DFT results

[r2SCAN+rVV10] Al3NdBr12 (space group P3121, No. 152): hole mass (along c) = 47 m_e
[r2SCAN] Co4V3LiSb4 (space group I-42m, No. 121): hole mass (in the ab plane) = 2.3 m_e, hole mass (along c) = 1.6 m_e